First-principles data

Ca-Gd-Pt compound CaGdPt2 (space group P4/mmm); DFT (r2SCAN); energy above hull 33 meV/atom; cohesive energy 5.47 eV/atom; states at Fermi level 0.38 per eV per atom; unenhanced Sommerfeld coefficient 3.60 mJ/(mol K²); density 11.36 g/cm³; formation energy with spin-orbit coupling -1.052 eV/atom
NbMn4Pt15 (space group P4/mmm); DFT (r2SCAN); energy above hull 3 meV/atom; cohesive energy 5.79 eV/atom; states at Fermi level 0.65 per eV per atom; unenhanced Sommerfeld coefficient 30.6 mJ/(mol K²); density 17.81 g/cm³; formation energy with spin-orbit coupling -0.544 eV/atom
Y-Co-Al compound Y6Co2Al (space group Immm); DFT (r2SCAN); energy above hull 6 meV/atom; cohesive energy 4.37 eV/atom; states at Fermi level 0.70 per eV per atom; unenhanced Sommerfeld coefficient 14.76 mJ/(mol K²); density 4.97 g/cm³
Th3AlC3 (thorium aluminum carbide) (space group P4/mmm); DFT (r2SCAN); energy above hull 6 meV/atom; cohesive energy 6.77 eV/atom; states at Fermi level 0.30 per eV per atom; unenhanced Sommerfeld coefficient 4.97 mJ/(mol K²); density 9.46 g/cm³; formation energy with spin-orbit coupling -0.458 eV/atom
Sc-Rh-Al compound Sc2Rh3Al (space group P4/mmm); DFT (r2SCAN); energy above hull 50 meV/atom; cohesive energy 5.74 eV/atom; states at Fermi level 0.26 per eV per atom; unenhanced Sommerfeld coefficient 3.60 mJ/(mol K²); density 7.65 g/cm³
Cu15Ti2V3S20 (space group P-42m); DFT (r2SCAN); energy above hull 8 meV/atom; cohesive energy 4.25 eV/atom; states at Fermi level 0.42 per eV per atom; unenhanced Sommerfeld coefficient 39.6 mJ/(mol K²); density 3.87 g/cm³
BaCaCuSb2 (barium calcium copper antimonide) (space group Cmc21); r2SCAN+rVV10; energy above hull 87 meV/atom; cohesive energy 3.71 eV/atom; states at Fermi level 0.54 per eV per atom; unenhanced Sommerfeld coefficient 6.30 mJ/(mol K²); density 5.37 g/cm³; formation energy with spin-orbit coupling -0.881 eV/atom
Mn-Ni-Rh compound MnNi2Rh (space group P4/mmm); DFT (r2SCAN); energy above hull 42 meV/atom; cohesive energy 4.66 eV/atom; states at Fermi level 1.01 per eV per atom; unenhanced Sommerfeld coefficient 9.56 mJ/(mol K²); density 9.42 g/cm³
Ca12Au5N2 (space group C2/m); DFT (r2SCAN); energy above hull 64 meV/atom; cohesive energy 3.44 eV/atom; states at Fermi level 0.36 per eV per atom; unenhanced Sommerfeld coefficient 16.0 mJ/(mol K²); density 4.68 g/cm³; formation energy with spin-orbit coupling -0.726 eV/atom
Ti4PN2 (space group Cmcm); DFT (r2SCAN); energy above hull 61 meV/atom; cohesive energy 6.13 eV/atom; states at Fermi level 0.60 per eV per atom; unenhanced Sommerfeld coefficient 9.80 mJ/(mol K²); density 5.03 g/cm³
Ni-Pd-Au compound NiPdAu (space group P4/nmm); DFT (r2SCAN); energy above hull 61 meV/atom; cohesive energy 4.07 eV/atom; states at Fermi level 0.54 per eV per atom; unenhanced Sommerfeld coefficient 3.81 mJ/(mol K²); density 13.92 g/cm³; formation energy with spin-orbit coupling -0.016 eV/atom
Sc-Cr-Al compound ScCr4Al8 (space group I4/mmm); DFT (r2SCAN); energy above hull 39 meV/atom; cohesive energy 3.86 eV/atom; states at Fermi level 0.32 per eV per atom; unenhanced Sommerfeld coefficient 9.9 mJ/(mol K²); density 3.80 g/cm³
La2Cd3Sn3 (space group Pmmm); DFT (r2SCAN); energy above hull 63 meV/atom; cohesive energy 3.12 eV/atom; states at Fermi level 0.48 per eV per atom; unenhanced Sommerfeld coefficient 9.12 mJ/(mol K²); density 7.54 g/cm³; formation energy with spin-orbit coupling -0.514 eV/atom
Hf-Ti-Nb compound HfTi3Nb (space group P-1); DFT (r2SCAN); energy above hull 81 meV/atom; cohesive energy 5.30 eV/atom; states at Fermi level 1.16 per eV per atom; unenhanced Sommerfeld coefficient 13.70 mJ/(mol K²); density 7.47 g/cm³; formation energy with spin-orbit coupling 0.068 eV/atom
Ce2Ru2Al (space group Cmce); DFT (r2SCAN); energy above hull 67 meV/atom; cohesive energy 5.35 eV/atom; states at Fermi level 1.17 per eV per atom; unenhanced Sommerfeld coefficient 13.75 mJ/(mol K²); density 8.26 g/cm³
RbAmSe4 (rubidium americium selenide) (space group P4/nbm); r2SCAN+rVV10; energy above hull 0.0 meV/atom; cohesive energy 3.59 eV/atom; states at Fermi level 0.35 per eV per atom; unenhanced Sommerfeld coefficient 4.98 mJ/(mol K²); density 6.27 g/cm³; formation energy with spin-orbit coupling -1.224 eV/atom
TaNbGaB (tantalum niobium gallium boride) (space group P-3m1); DFT (r2SCAN); energy above hull 116 meV/atom; cohesive energy 6.39 eV/atom; states at Fermi level 0.22 per eV per atom; unenhanced Sommerfeld coefficient 2.08 mJ/(mol K²); density 9.82 g/cm³; formation energy with spin-orbit coupling -0.543 eV/atom
La-Y-Ag-Sn compound LaYAgSn (space group F-43m); DFT (r2SCAN); energy above hull 103 meV/atom; cohesive energy 4.12 eV/atom; states at Fermi level 0.55 per eV per atom; unenhanced Sommerfeld coefficient 5.24 mJ/(mol K²); density 6.88 g/cm³; formation energy with spin-orbit coupling -0.576 eV/atom
MgNbPtCu (space group F-43m); DFT (r2SCAN); energy above hull 109 meV/atom; cohesive energy 4.81 eV/atom; states at Fermi level 0.22 per eV per atom; unenhanced Sommerfeld coefficient 2.12 mJ/(mol K²); density 10.02 g/cm³; formation energy with spin-orbit coupling -0.382 eV/atom
Cu3GeSeS3 (space group Cm); DFT (r2SCAN); energy above hull 3 meV/atom; cohesive energy 3.77 eV/atom; states at Fermi level 0.58 per eV per atom; unenhanced Sommerfeld coefficient 10.96 mJ/(mol K²); density 4.87 g/cm³
PuRhH4 (plutonium rhodium hydride) (space group Cmcm); DFT (r2SCAN); energy above hull 0.0 meV/atom; cohesive energy 3.48 eV/atom; states at Fermi level 0.48 per eV per atom; unenhanced Sommerfeld coefficient 6.72 mJ/(mol K²); density 10.06 g/cm³; formation energy with spin-orbit coupling -0.460 eV/atom
Ti-Rh-Zn compound Ti2RhZn (space group P4/mmm); DFT (r2SCAN); energy above hull 76 meV/atom; cohesive energy 4.57 eV/atom; states at Fermi level 0.79 per eV per atom; unenhanced Sommerfeld coefficient 7.44 mJ/(mol K²); density 7.32 g/cm³
La2CdSi2 (lanthanum cadmium silicide) (space group P4/mbm); DFT (r2SCAN); energy above hull 0.0 meV/atom; cohesive energy 4.36 eV/atom; states at Fermi level 0.42 per eV per atom; unenhanced Sommerfeld coefficient 4.90 mJ/(mol K²); density 5.85 g/cm³
FeCoAlGe (iron cobalt aluminum germanide) (space group P4mm); DFT (r2SCAN); energy above hull 178 meV/atom; cohesive energy 4.33 eV/atom; states at Fermi level 0.22 per eV per atom; unenhanced Sommerfeld coefficient 2.08 mJ/(mol K²); density 7.76 g/cm³